In diffusing interstitially in BAs (F-43m) (zinc-blende, singly positive) was studied in hybrid DFT (HSE06) (remark: In r2SCAN another form that isn't compact lies up to 0.4 eV below the one that the barrier counts from), where its migration energy barrier E_mig (for transport at least along [1 0 0]) equals 2.49 eV.
Within DFT (r2SCAN), Ru migration by the interstitial mechanism in SnO2 (P42/mnm) (rutile, charge +2) (remark: At the highest saddle the closed shell isn't the lowest electronic state; If the spin changes on the way, to 2 unpaired electrons, the barrier in r2SCAN could be as low as 1.88 eV) is found to have a migration barrier in all three dimensions of 2.59 eV.